{"compound": "Rb2NaIrCl6", "space_group": "P-3m1", "method": "hybrid DFT (HSE06)", "calculated energy band gap [eV]": 3.52}
{"compound": "HS2Sb", "space_group": "C2/m, No. 12", "system": "+1.6% biaxial strain in the (010) plane", "method": "rVV10", "calculated energy band gap [eV]": 1.20}
{"compound": "Cu2Rh(0001) surface", "space_group": "P-3m1, No. 164", "system": "6.3 Å film", "method": "HSE12s", "calculated energy band gap [eV]": 0.00}
{"compound": "Bi3Cl4ScSe4", "space_group": "Cm, No. 8", "method": "r2SCAN+D3(BJ)-ATM", "calculated energy band gap [eV]": 1.92}
{"compound": "GaO (gallium monoxide)", "space_group": "Pbca, No. 61", "method": "DD-r2SCANH with spin-orbit coupling", "calculated energy band gap [eV]": 3.87}
{"compound": "Cr6InP", "space_group": "Pm-3", "method": "hybrid DFT (HSE06)", "calculated energy band gap [eV]": 0.00}
{"compound": "Ag2Br9NpRb3", "space_group": "P-3m1, No. 164", "method": "hybrid DFT (HSE06)", "calculated energy band gap [eV]": 1.34}
{"compound": "AgRh2", "space_group": "P-3m1, No. 164", "method": "revTPSS", "calculated energy band gap [eV]": 0.00}
{"compound": "BaCrMnO6", "space_group": "Pmc21, No. 26", "method": "r2SCAN+U", "calculated energy band gap [eV]": 1.72}
{"compound": "KLi2I3", "space_group": "P-4m2", "method": "hybrid DFT (HSE06)", "calculated energy band gap [eV]": 4.86}
{"compound": "YTeSe", "space_group": "Immm", "method": "hybrid DFT (HSE06)", "calculated energy band gap [eV]": 0.00}
{"compound": "Ag2Ta3", "space_group": "I4/mmm, No. 139", "method": "r2SCAN+rVV10", "calculated energy band gap [eV]": 0.00}
{"compound": "RhF4", "space_group": "P21/c", "method": "hybrid DFT (HSE06)", "calculated energy band gap [eV]": 1.80}
{"compound": "CaN6Pu2Sr3", "space_group": "C2/m, No. 12", "method": "hybrid DFT (HSE06)", "calculated energy band gap [eV]": 1.56}
{"compound": "PSe5Zr4", "space_group": "C2/m, No. 12", "system": "+2.4% biaxial strain in the (001) plane", "method": "DFT (PBEsol)", "calculated energy band gap [eV]": 0.00}
{"compound": "In4La3Pt4", "space_group": "Immm, No. 71", "method": "DFT (r2SCAN)", "calculated energy band gap [eV]": 0.00}
{"compound": "BaCs2O2", "space_group": "R-3m, No. 166", "method": "hybrid DFT (HSE06)", "calculated energy band gap [eV]": 2.35}
{"compound": "AlLa2O2", "space_group": "I4/mmm, No. 139", "system": "on the lattice of La2InO2", "method": "DFT-LDA", "remark": "doubtful: it relaxed to a cell whose proportions differ from the given one's by over 8%", "calculated energy band gap [eV]": 0.00}
{"compound": "β-lead monoxide", "space_group": "Pbcm, No. 57", "method": "DD-RSH-CAM", "calculated energy band gap [eV]": 3.38, "observed": "band gap 2.8 eV (massicot (β), approximate value)"}
{"compound": "AuPTe", "space_group": "Cm", "system": "+2.4% uniaxial strain along [010]", "method": "hybrid DFT (HSE06)", "calculated energy band gap [eV]": 0.00}
{"compound": "Fe4Ge5Si3", "space_group": "C2, No. 5", "method": "hybrid DFT (HSE06)", "calculated energy band gap [eV]": 0.76}
{"compound": "V3P2", "space_group": "P4/m", "method": "DFT (r2SCAN)", "calculated energy band gap [eV]": 0.00}
{"compound": "BrHg2NaO2", "space_group": "P6222, No. 180", "method": "DFT (r2SCAN)", "calculated energy band gap [eV]": 2.21}
{"compound": "NbSn2(001) surface", "space_group": "I4/mmm, No. 139", "system": "18.5 Å film", "method": "DFT (r2SCAN)", "calculated energy band gap [eV]": 0.00, "observed": "bulk NbSn2 (Fddd): band gap 0 eV (a metal, no gap)"}